1. GdLu₇O₁₂ [I2₁2₁2₁]: r²SCAN number of electrons in occupied 4f states per Lu atom 14, occupied Lu 4f band center relative to the valence band maximum -1.68 eV, number of electrons in occupied 2p states per O atom 4.9, occupied O 2p band center relative to the valence band maximum -2.06 eV
2. Mo₂N [I4₁/amd]: AM05 a-axis lattice constant 4.207 Å, c 7.937 Å [lab value: a = 4.204 Å (β, tetragonal)]
3. NbVP [Pnma]: r²SCAN mean atomic volume 13.9 Å3/atom
4. K₄Pa₃TaN₈ [R-3m]: r²SCAN shifted to the HSE06 gap+SOC n(0) 2.43, electronic contribution to the dielectric constant 5.92, real part of the complex refractive index at 589 nm 2.60, optical birefringence (λ → ∞) 0.446, birefringence at a wavelength of 589 nm 0.563, direct-transition absorption onset at α = 1 × 10⁴ cm⁻¹ 2.72 eV
5. Al2Sn(BO3)2F2 [I41/amd], Si on B's site, in the growth that favours it most: r²SCAN with HSE06 band edges midgap formation energy 3.00 eV
6. α-P₃N₅ [C2/c], Si_N defect, 8f (0.14, 0.36, 0.9): r²SCAN with HSE06 band edges charge-state transition level (+3/+2) referenced to the VBM 0.36 eV, charge-state transition level (+3/+2) under the CBM 4.70 eV, charge-state transition level (+2/+1) referenced to the VBM 0.98 eV, charge-state transition level (+2/+1) under the CBM 4.07 eV, charge-state transition level (+1/0) referenced to the VBM 1.17 eV, charge-state transition level (+1/0) under the CBM 3.89 eV
7. HfZr3Se4H8 [R3m]: r²SCAN direction-averaged hole mass mh (harmonic mean) 6.639 mₑ, energy of mixing ΔE_mix (reference states: HfSeH₂ and ZrSeH₂, both in space group R3m) -0.395 meV atom⁻¹
8. CsK₂Np₃S₈ [Pc]: r²SCAN+rVV10 E_f -1.62 eV per atom
9. defect stannite ZnIn₂Se₄: r²SCAN+rVV10 and r²SCAN (remark: signs depend on the cell's orientation) e14 coefficient -0.23 C/m², e36 coefficient -0.23 C/m²
10. Ca₂CuO₂F₂ [I4/mmm]: r²SCAN pressure coefficient of the band gap dE_g/dP -0.3 meV/GPa, calculated volume deformation potential of the band gap aV 0.03 eV, calculated dE_g^dir/d ln V -0.31 eV, d ln M/d ln V 0.20, B 112 GPa
11. Sr₈Pd₃Ag₂ [Cmmm]: r²SCAN Sr-4d N(EF) per eV per Sr atom 0.48, Pd-4d N(EF) per eV per Pd atom 0.069, Ag-4d N(EF) per eV per Ag atom 0.024
12. melt-quenched amorphous Co₆₁P₂₁Ta₁₈: r²SCAN (remark: a learned potential made the glass) density 10.4 g/cm3
13. ThNiAl [P-62m], (10-10) surface, 18.0 Å film: HSE06 N(E) within ~0.2 eV of EF 0.410 states/eV per atom
14. Sc₂TiZnC [P4/mmm]: HSE06 softest optical mode frequency at q = 0 (negative if unstable) 122.5 cm⁻¹
15. Sc₂Ni₂Au [P4/mbm]: r²SCAN product of resistivity and electron mean free path along the least favourable axis 12.3 ×10⁻¹⁶ Ω m²
16. Mg₂MnTaO₆ [P2₁/m]: r²SCAN+U energy above hull (E_hull) 103 meV atom⁻¹, density 6.07 g/cm3, SOC-corrected formation energy -2.792 eV per atom
17. orthorhombic MgTe₂O₅(010) deposited on tetragonal Ba₂PbO₄(112): r²SCAN+rVV10 with HSE06 band edges valence band lineup (MgTe₂O₅ measured from Ba₂PbO₄) 1.10 eV, conduction band lineup (MgTe₂O₅ measured from Ba₂PbO₄) 1.96 eV
18. BaAu₂SbAs [P2₁/m]: r²SCAN+rVV10 EFG tensor eigenvalue Vzz for Ba -2.77 ×10²¹ V/m², quadrupole asymmetry parameter for barium 0.41, absolute value of the nuclear quadrupole coupling constant of barium 15.8 MHz, position of the highest-frequency peak in the barium NQR spectrum 8.13 MHz, EFG tensor eigenvalue Vzz for Sb -7.11 ×10²¹ V/m², quadrupole asymmetry parameter for antimony 0.61
19. MnGaO3 [Cmcm]: r²SCAN+U energy separation to the next valence band of the same spin 0.00 eV
20. SrRh₂P₂ [I4/mmm]: r²SCAN EFG tensor eigenvalue Vzz for Sr -2.04 ×10²¹ V/m², quadrupole asymmetry parameter for strontium 0.00, absolute value of the nuclear quadrupole coupling constant of strontium 15.0 MHz, position of the highest-frequency peak in the strontium NQR spectrum 2.51 MHz, EFG tensor eigenvalue Vzz for Rh 0.53 ×10²¹ V/m², quadrupole asymmetry parameter for rhodium 0.00
21. TiZn₆(0001) surface [R-3m], 13.8 Å thick film: r²SCAN N(E) within ~0.2 eV of EF 0.471 states/eV per atom
22. Sr4PtBi2 [I-42d]: HSE06 calculated lowest direct bandgap 1.00 eV
23. Rb₂KRuOF₅ [I4mm]: r²SCAN Néel transition temperature 1.6 K, mean-field estimate of the ordering temperature 2.5 K, Weiss temperature -5.3 K, bandwidth of spin-wave excitations 0.97 meV, largest spin-wave velocity 0.65 km s⁻¹, minimum magnon velocity v_min 0.27 km s⁻¹
24. Sc₆C₂NS₂ [C2/m]: r²SCAN bulk modulus B 120 GPa